First-principles data

Calculations on Ag5Ti2F13 [No. 12] with PET-MAD-S 1.6 (machine-learned potential) yield a unit cell volume of 538.2 Å³, a number of atoms in the cell of 40 and a volume per atom of 13.45 Å³.